At the r2SCAN+rVV10 with HSE06 band edges level, a Ta2Se(001) [P4/nmm]/GaSe(0001) [P6_3/mmc] Schottky contact (remark: this method failed a lab check: a barrier's change between two metals on one substrate) shows a barrier height ΦBn of 0.22 eV and a barrier height ΦBp of 1.58 eV. According to r2SCAN with HSE06 band edges, a LaZn5/GaAs(001) stack (remark: this method failed its lab check) has a barrier height ΦBn of 0.27 eV and a barrier height ΦBp of 0.96 eV. According to r2SCAN+rVV10 with HSE06 band edges, Fd-3m ZrMo2(100) on Amm2 BaTiO3(010) (remark: this method failed a lab check: a barrier's change between two metals on one substrate) has a barrier height ΦBn of 0.14 eV and a barrier height ΦBp of 3.38 eV. According to r2SCAN with hybrid band edges, a Zn0.8Si0.2O1.2/4H-SiC gate stack (remark: a learned potential made the glass; this method failed a lab check: barrier for electrons) has a conduction band offset (Zn0.8Si0.2O1.2 relative to 4H-SiC) of -0.942 eV. According to r2SCAN+rVV10 with HSE06 band edges, Cr(110) bonded to MgWO4(010) (wolframite type) has a barrier height ΦBn of 0.64 eV. At the r2SCAN with HSE06 band edges level, a HfPd3/GaAs(001) stack (remark: this method failed its lab check) shows a barrier height ΦBn of 0.72 eV and a barrier height ΦBp of 0.50 eV. According to r2SCAN+rVV10 with HSE06 band edges, a LuMg(111) [Pm-3m]/Ba5Ta4O15(0001) [P-3m1] Schottky contact (remark: this method failed a lab check: a barrier's change between two metals on one substrate) has a barrier height ΦBn of 0.52 eV and a barrier height ΦBp of 3.83 eV. According to r2SCAN with HSE06 band edges, NiSi2 on Si(001), with segregated As (remark: this method failed its lab check) has a barrier height ΦBn of -0.07 eV and a barrier height ΦBp of 1.19 eV. At the r2SCAN+rVV10 with HSE06 band edges level, I4/mmm MoSi2(001) on Pmn21 Cu2HgSiS4(110) (remark: this method failed a lab check: a barrier's change between two metals on one substrate) shows a barrier height ΦBn of 0.43 eV and a barrier height ΦBp of 1.21 eV. At the r²SCAN level, Se substituting for Si at the Er3Si5(11-21)/Si(001) interface (1.69×10¹⁴ cm⁻²) (remark: another sort of site lies lower; a lone dopant may differ; an idealized interface; this method failed its lab check) shows an electron SBH of 0.31 eV and a φB,p of 0.47 eV. According to r2SCAN+rVV10 with HSE06 band edges, a NbPd3(001) [I4/mmm]/Cu2CdGeSe4(001) [I-42m] Schottky contact (remark: this method failed a lab check: a barrier's change between two metals on one substrate) has a barrier height ΦBn of 0.44 eV and a barrier height ΦBp of 0.39 eV. According to r2SCAN with HSE06 band edges, a ScP/β-Ga2O3(001) stack (remark: this method failed its lab check) has a barrier height ΦBn of 0.05 eV and a barrier height ΦBp of 4.14 eV.